First-principles data

Formula & Symmetry & System & Method & Result \\
\hline
NiPtTe$_{4}$ & P2/m, #10 & - & r2SCAN+rVV10 & elastic constant (C44) 51.2 GPa; elastic constant (C55) 23.9 GPa; elastic constant (C66) 24.4 GPa; elastic constant (C15) 2.4 GPa; elastic constant (C25) -13.6 GPa; elastic constant (C35) 15.6 GPa \\
Cmc21 Mg2PN3(100) on P63/mmc MoS2(0001) & - & - & r2SCAN+rVV10 & work of separation 0.49 J/m²; shortest distance across 2.74 Å; interface dipole -0.81 eV \\
CePd₂Al₈ & C2/m & - & r²SCAN & nearest neighbours (Pd–Al) 2.50 Å; nearest neighbours (Ce–Al) 3.16 Å \\
Ag$_{3}$AsSe$_{4}$ & P$\bar{4}$3m, #215 & -0.8% biaxial strain in the (111) plane & HSE & volume 26.4 Å³ per atom \\